First-principles data

formula; space group; system; method; remark; result
InBi3; C222; -; r2SCAN+rVV10; -; "In–Bi nearest-neighbor distance 3.12 Å; Bi–Bi nearest-neighbor distance 3.25 Å"
Gd3FeAlS7; P6_3; -; r2SCAN meta-GGA; -; "1D u_rms(Gd) at 298 K 0.095 Å; 1D u_rms(Fe) at 298 K 0.111 Å; 1D u_rms(Al) at 298 K 0.089 Å; 1D u_rms(S) at 298 K 0.092 Å"
Ba4Zn2BiAsSb2; Pm; -; r2SCAN meta-GGA; -; "density 5.705 g/cc; average nearest-neighbor distance 2.981 Å; length of lattice vector a 8.543 Å; b 4.850 Å; unit-cell edge length c 8.815 Å; conventional unit-cell parameter β 105.8 °"
Y3Pd8Zn; R3m; -; r2SCAN meta-GGA; -; mean imaginary part of the interband dielectric function from 800 to 2500 nm 42
B2PAs; R3m; +1.2% biaxial strain in the (10-10) plane; GLLB-SC; -; hole eff. mass (directional harmonic avg.) 0.259 m_0
Pt5SnGe; P4/mmm; -; r2SCAN meta-GGA; metallic, and in good metals electrons carry most of the heat; "ratio of bulk modulus to shear modulus 2.95; longitudinal elastic wave velocity (vl) 4.29 km s⁻¹; transverse sound velocity 2.07 km s⁻¹; vm 2.33 km s⁻¹; Debye temperature θD 273 K; lower limit of lattice thermal conductivity 0.73 W/m·K"
Mg5Zr3; I4/mmm; -; MS-PBEl; -; density of states N(E) averaged over approximately EF ± 0.2 eV 1.012 states/eV per atom
BaAgAuGeSe4; C2; -; r2SCAN+SOC; The undoped crystal's own electrons and holes change the coefficient by 10 μV/K or more up to 10¹⁸ per cm³ at 600 K and up to 10¹⁹ at 900 K, and the second set's often at heavier doping and lower temperature too. Those values hang on the gap, and on giving electrons and holes the same relaxation time. r2SCAN usually makes a gap too narrow. HSE06 gives these bands a gap of 0.81 eV; "undoped σ/τ along the least conducting axis at 300 K 0.00050 ×10¹⁸ per Ω m s; undoped σ/τ along the least conducting axis at 600 K 0.060 ×10¹⁸ per Ω m s; undoped σ/τ along the least conducting axis at 900 K 0.38 ×10¹⁸ per Ω m s"
C13H18N2O4S; P-1; -; r2SCAN+rVV10 shifted to the HSE06 gap; -; "static refractive index n(0) 1.67; high-frequency dielectric constant ε∞ 2.79; index of refraction at 589 nm 1.69; double refraction at long wavelengths 0.169; birefringence value (Δn) at λ = 589 nm 0.186; reciprocal dispersive power 40"
ordered WSi0.75Ge1.25; Imm2; -; r2SCAN meta-GGA; -; average volume per atom 14.4 Å^3/atom
(10-1)-oriented YTa2O5N surface; Pc; -; r2SCAN meta-GGA; may be polar; surface formation energy 1.53 J/m2
SrMg2Ag4; I4/mmm; -; r2SCAN meta-GGA; -; "absorption cross section per particle volume (C_abs/V) for a small sphere immersed in water, 400 to 700 nm 25 μm²/μm³; absorption cross section per particle volume (C_abs/V) for a small sphere immersed in water, 700 to 1350 nm 2.7 μm²/μm³"